NaSmTe2 (R-3m) by r²SCAN+rVV10 shifted to the HSE06 gap → refractive index extrapolated to infinite wavelength 2.63, ε_inf 6.90, index of refraction at 589 nm 2.98, static electronic birefringence 0.172, birefringence at a wavelength of 589 nm 0.308, direct absorption onset at α = 1 μm⁻¹ 2.82 eV
Li2ThCl8 (C2/m) by r²SCAN+rVV10 shifted to the HSE06 gap → refractive index extrapolated to infinite wavelength 1.68, ε_inf 2.84, index of refraction at 589 nm 1.72, static electronic birefringence 0.189, birefringence at a wavelength of 589 nm 0.218, Abbe value 31
CsTmS2 (P63/mmc) by r²SCAN+rVV10 shifted to the HSE06 gap → refractive index extrapolated to infinite wavelength 2.18, ε_inf 4.73, index of refraction at 589 nm 2.27, static electronic birefringence 0.041, birefringence at a wavelength of 589 nm 0.050, Abbe value 17
Sr2PdSn2O8 (C2/m) by r²SCAN shifted to the HSE06 gap → refractive index extrapolated to infinite wavelength 2.00, ε_inf 4.00, index of refraction at 589 nm 2.06, static electronic birefringence 0.151, birefringence at a wavelength of 589 nm 0.184, Abbe value 21
Cs2B2S3O13 (P21/c) by r²SCAN shifted to the HSE06 gap → refractive index extrapolated to infinite wavelength 1.56, ε_inf 2.43, index of refraction at 589 nm 1.57, static electronic birefringence 0.011, birefringence at a wavelength of 589 nm 0.012, Abbe value 86
ordered Cs0.5Rb0.5InCl2 (P2/m) by r²SCAN+rVV10 shifted to the HSE06 gap → refractive index extrapolated to infinite wavelength 1.85, ε_inf 3.43, index of refraction at 589 nm 1.91, static electronic birefringence 0.008, birefringence at a wavelength of 589 nm 0.004, Abbe value 18
Pr2SmN3 (P-3m1) by r²SCAN shifted to the HSE06 gap → refractive index extrapolated to infinite wavelength 3.79, ε_inf 14.3, index of refraction at 589 nm 2.68, static electronic birefringence 0.022, birefringence at a wavelength of 589 nm 0.007, direct absorption onset at α = 1 μm⁻¹ 0.69 eV
BaGe7P12 (R-3) by r²SCAN shifted to the HSE06 gap → refractive index extrapolated to infinite wavelength 3.35, ε_inf 11.3, index of refraction at 589 nm 4.07, static electronic birefringence 0.181, birefringence at a wavelength of 589 nm 0.412, direct absorption onset at α = 1 μm⁻¹ 1.76 eV
Ac2WN4 (C2/m) by r²SCAN shifted to the HSE06 gap → refractive index extrapolated to infinite wavelength 2.53, ε_inf 6.39, index of refraction at 589 nm 2.66, static electronic birefringence 0.077, birefringence at a wavelength of 589 nm 0.093, Abbe value 15
KTb(C2O4)(SO4)·H2O (P21/c) by r²SCAN+rVV10 shifted to the HSE06 gap → refractive index extrapolated to infinite wavelength 1.64, ε_inf 2.70, index of refraction at 589 nm 1.66, static electronic birefringence 0.040, birefringence at a wavelength of 589 nm 0.046, Abbe value 58
KNa2GaO3 (Pnma) by r²SCAN shifted to the HSE06 gap → refractive index extrapolated to infinite wavelength 1.65, ε_inf 2.73, index of refraction at 589 nm 1.68, static electronic birefringence 0.024, birefringence at a wavelength of 589 nm 0.026, Abbe value 32
Ac2PH2Cl (P-3m1) by r²SCAN shifted to the HSE06 gap → refractive index extrapolated to infinite wavelength 2.55, ε_inf 6.50, index of refraction at 589 nm 2.79, static electronic birefringence 0.090, birefringence at a wavelength of 589 nm 0.115, direct absorption onset at α = 1 μm⁻¹ 2.62 eV